Calculated properties

* Al2BiAs (space group I-42d), holes: HSE06 + spin-orbit coupling highest power factor over relaxation time (300 K) 5.5 ×10¹⁰ W/(m K² s), highest power factor over relaxation time (600 K) 18 ×10¹⁰ W/(m K² s), highest power factor over relaxation time (900 K) 33 ×10¹⁰ W/(m K² s)
* Pm-3m KNiF3(100) on F-43m ZnS(100): r2SCAN+rVV10 work of separation 0.979 J/m², shortest distance across 2.02 Å, interface dipole 0.392 eV